Zr₂Si₃Se [Cmcm, orthorhombic] / DFT (r2SCAN) / unit cell volume: 424.8 Å³ / number of formula units Z: 4 / volume per atom: 17.70 Å³
ZnO (zinc(II) oxide) [P4/mmm, tetragonal] / rev-vdW-DF2 (remark: doubtful) / conventional cell volume: 28.81 Å³ / number of formula units Z: 1